Computed values

[DFT (r2SCAN)] ZrWTc2 (Fm-3m, no. 225): total magnetic moment = 0.00 μB per formula unit
[DFT (r2SCAN)] Sr2PbSbO6 (P2_1/c, no. 14): total magnetic moment = 0.00 μB per formula unit
[PBE+U] 6H-Ba3Cr2MoO9: total magnetic moment = 0.00 μB per formula unit
[WC] MnZnSeTe (P3m1) (remark: not the ground state): total magnetic moment = 4.84 μB per formula unit
[DFT (r2SCAN)] ScFe4P12 (Im-3, no. 204): total magnetic moment = 0.00 μB per formula unit
[DFT (LDA)] Ba2OsP2 (I4/mmm, no. 139): total magnetic moment = 0.29 μB per formula unit
[hybrid DFT (HSE06)] Co2Cu3Ni3 (Pm) (remark: another spin order may be lower): total magnetic moment = 5.98 μB per formula unit
[r2SCAN+rVV10] HfInB (P-3m1, no. 164): total magnetic moment = 0.00 μB per formula unit